* R-3m Sb(0001) on Fm-3m Na2Te(111): r2SCAN+rVV10 shortest distance across the interface 3.23 angstrom, interface dipole potential step ΔV 0.775 eV
* Rb6Mn3Cl14 in P3: r2SCAN+U+rVV10 shifted to the HSE06 gap calculated optical absorption onset relative to E_g 0.06 eV, optical absorption edge at 10 μm⁻¹ (direct transitions only) 2.83 eV, α_direct at λ = 589 nm 1.1 per μm, theoretical maximum power conversion efficiency of a 0.5 μm thick solar cell from direct absorption 17.0 %